DFT results

GGA-PBEsol predicts that Pd2Ni4AgAuSn4 (Immm) has a unit cell volume (Z = 2) of 419.2 Å³ and a volume per atom of 17.47 Å³.

r2SCAN meta-GGA predicts that InAuO (P4/mmm) (remark: doubtful: it relaxed to a cell whose proportions differ from the given one's by over 8%) has a unit cell volume of 53.17 Å³, a number of atoms in the cell of 3 and a volume per atom of 17.72 Å³.

SevenNet-l3i5 (machine-learned potential) gives ordered Zr0.8Ti0.2N (R-3m) a cell volume (hexagonal axes, 30 atoms) of 352.7 Å³ and a volume per atom of 11.76 Å³.

r2SCAN meta-GGA predicts that Zr5RuRh2 (Pbam) has a volume of the unit cell (16 atoms) of 299.0 Å³.